1. In2AlGaP2Sb2 (Pm): HSE06 average distance between Ga and its 4 nearest neighbours 2.526 angstrom, average distance between Al and its 4 nearest neighbours 2.544 angstrom